First-principles data

fcc Rh (111) deposited on α-GaGeTe (0001)
functional: r²SCAN+rVV10 with HSE06 band edges
remark: this method failed a lab check: a barrier's change between two metals on one substrate
Ec − EF at the interface: 0.515 eV
EF − Ev at the interface: 0.289 eV

rhombohedral Bi3Se4 (0001) deposited on X1-La2SiO5 (100)
functional: r²SCAN+rVV10 with HSE06 band edges
remark: this method failed a lab check: a barrier's change between two metals on one substrate
Ec − EF at the interface: 4.31 eV
EF − Ev at the interface: 1.93 eV